{"compound": "As2 Se1 Sn6 Te3", "space_group": "C2/m, no. 12", "method": "r²SCAN+rVV10", "centre of gravity of the occupied Se 4p states with respect to the Fermi energy [eV]": -3.44}
{"compound": "B4 Ga1 P4 Sb1", "space_group": "I4̄, no. 82", "system": "neutral Vac_{Sb} defect, 40-atom supercell", "method": "DFT (PBEsol)", "remark": "doubtful: the moment doesn't fit the electron count, so bands are partly filled on this k-mesh", "total magnetization of the cell [μ_B]": 0.547, "largest local magnetic moment (spin contribution) [μ_B]": 0.042}
{"compound": "Cd2 Ni3 W1", "space_group": "P4/mmm, no. 123", "method": "TPSS", "computed band gap [eV]": 0.00}
{"compound": "TcIBr3", "space_group": "Cc", "method": "r²SCAN+rVV10", "hull distance [meV per atom]": 6, "E_coh per atom [eV per atom]": 2.98, "crystal density [g cm⁻³]": 4.99, "formation enthalpy with spin-orbit coupling [eV per atom]": -0.470}
{"compound": "Co1 I6 Sn2", "space_group": "C2/m, no. 12", "method": "DFT (r2SCAN)", "remark": "doubtful: it includes the strain energy of another functional's geometry", "E_f [eV per atom]": -0.57}
{"compound": "Ga3 Ge1 Se2", "space_group": "Immm, no. 71", "method": "r²SCAN-L", "E_f [eV per atom]": -0.21}
{"compound": "Br8 Cu2 K1 Os1", "space_group": "P1̄, no. 2", "method": "r²SCAN+U+rVV10", "maximum integrated spin magnetization within an atomic sphere [μ_B]": 1.29}
{"compound": "Ru5 Zn1 Zr6", "space_group": "Immm, no. 71", "method": "DFT (r2SCAN)", "ħω_p (intraband, unscreened) [eV]": 3.25, "minimum Drude plasma frequency over polarization directions [eV]": 3.00, "first (lowest) plasmon energy [eV]": 12.86, "total solar absorptance of an opaque surface [%]": 44, "T_vis of a 10 nm film [%]": 22, "energy width ΔE of the hyperbolic window [eV]": 0.00}